Formula, Symmetry, Theory, Result
Rb9Au3O2, "P-3m1, No. 164", DFT (r2SCAN), cell volume 518.8 Å³; number of formula units Z 1
K4SSe, "R-3m, No. 166", PET-OMAD-S (machine-learned potential), cell volume V (hexagonal axes) 626.3 Å³; number of atoms in the cell 18
AgZnNO4, "I-4, No. 82", DFT (PBEsol), volume of the conventional unit cell 171.4 Å³; number of atoms in the cell 14; volume per atom 12.24 Å³
Rb2FeIF6, "I4/mmm, No. 139", r²SCAN+U, conventional cell volume (20 atoms) 416.0 Å³
In3Ga2SbN6, P3m1, PET-OMAD-S (machine-learned potential), unit-cell volume (Z = 1) 174.0 Å³
cubic vanadium(IV) carbide, -, rVV10, unit cell volume (8 atoms) 73.37 Å³; volume per atom 9.171 Å³
Zr3ZnIn2, "P4/mmm, No. 123", PET-MAD-S 1.6 (machine-learned potential), unit cell volume 124.2 Å³; number of formula units Z 1; volume per atom 20.70 Å³
CsSrCl3 (cesium strontium chloride), "Cmcm, No. 63", DFT (PBEsol), cell volume V 661.0 Å³; number of formula units Z 4; volume per atom 33.05 Å³
Th2NAsO, "Cm, No. 8", r²SCAN+rVV10, unit cell volume (40 atoms) 791.9 Å³; volume per atom 19.80 Å³
Ga3P2As, "Immm, No. 71", DFT (r2SCAN), cell volume V 209.5 Å³; number of atoms in the cell 12
TaSn3S5TeSe2, "Pm, No. 6", r²SCAN+rVV10, cell volume (12 atoms) 298.8 Å³
InCu3O2, "R-3m, No. 166", DFT (r2SCAN), "unit cell volume (hexagonal axes, Z = 3) 283.4 Å³"
CsRbGe2Br6, Pm, PET-OMAD-S (machine-learned potential), volume of the unit cell 353.1 Å³; number of formula units Z 1; volume per atom 35.31 Å³
TaMnFeSn, "F-43m, No. 216", DFT (r2SCAN), volume of the conventional unit cell 243.5 Å³; number of atoms in the cell 16
Pd2NiIn, P4/mmm, DFT (LDA), cell volume 56.93 Å³; number of formula units Z 1; volume per atom 14.23 Å³
Ca2AsI, "P3m1, No. 156", PET-OMat-S+D3(BJ) (machine-learned potential), unit cell volume 133.0 Å³; number of atoms in the cell 4